Al9Cu3Mg [C2/m, monoclinic] / r2SCAN meta-GGA / Cu 3d partial density of states at the Fermi level per eV per Cu atom 0.098 / Al 3p partial density of states at the Fermi level per eV per Al atom 0.22
SnCrTlTe4 [Pm, monoclinic] / r2SCAN+rVV10 / enthalpy of formation -0.3 eV per atom
Na2Er2O7B2 [P2_1/c, monoclinic] / r2SCAN meta-GGA / Na RMS displacement per axis at 298 K 0.117 angstrom / Er RMS displacement per axis at 298 K 0.065 angstrom / B RMS displacement per axis at 298 K 0.075 angstrom / O RMS displacement per axis at 298 K 0.088 angstrom
gallium(III) arsenide [I4/mmm, tetragonal] / r2SCAN meta-GGA / calculated electronic band gap 0.0 eV; vs measured: GaAs (phase not stated): band gap = 1.42 eV (298 K, direct, intrinsic)